Calculated properties

hexagonal Nb₂Rb₃Br₉ (No. 194) by r²SCAN+rVV10 shifted to the HSE06 gap -> refractive index for 589 nm light polarised normal to the c axis 1.97, index of refraction for c-polarized light (589 nm) 1.83
Ga4GeSb2Se (I-42m) by derived from AMSET without the carriers' screening of phonons (r²SCAN's bands fitted to HSE06's, with spin-orbit coupling), and from the phonons' Boltzmann equation (r²SCAN+rVV10) -> maximum p-type thermoelectric figure of merit at 600 K (κL scaled from 300 K) 0.342
γ-Zn₈Au₅, (100)-oriented surface, terminated by a half layer of Au₂Zn₄ over Au₂Zn₄ by r2SCAN -> work function φ 4.44 eV
monoclinic Au₂Pd₆Re (No. 12), +0.5% biaxial strain parallel to (010) by r2SCAN -> largest Pd–ligand distance in the first coordination shell 2.952 angstrom, strain perpendicular to the (010) plane -0.703 %
Pt2VSe3 (P21/m) by r²SCAN+rVV10 -> maximum integrated spin magnetization within an atomic sphere 0.90 μ_B
tetragonal SnZn₂Rh₄Hf (No. 123) by r2SCAN -> colour parameter L* 78, a* value -1, b* (CIELAB color) 2, C*ab 2
tetragonal RbTlS₂H₂ (No. 87) by r2SCAN -> hydrogen electric field gradient (Vzz) 2.06 ×10²¹ V/m², EFG asymmetry parameter η at the H site 0.01, magnitude of CQ(H) 0.142 MHz, highest ν_NQR(H) 0.107 MHz, sulfur electric field gradient (Vzz) 16.3 ×10²¹ V/m², EFG asymmetry parameter η at the S site 0.02
tetragonal Ru₄Sc₅Ge (No. 123) by r2SCAN -> enthalpy of formation -0.65 eV/atom